Calculated properties

r2SCAN meta-GGA gives the (100) Ba2SrBN3 surface in P4/mmm, tetragonal (top layer a half layer of Ba2N, then SrBN2) (remark: The ionisation energy lies outside the usual range, so it may be wrong) a surface energy of 0.5 J/m².
r2SCAN meta-GGA gives the (0001) Zr2Pt2N surface in P-3m1, trigonal a surface energy of 1.2 J/m².